crystal & symmetry & method & unit cell volume [Å³] & number of formula units Z \\
\hline
intermetallic Cu$_2$Ag$_2$In & Cm, no. 8 & r2SCAN+D4 & 155.4 & 2 \\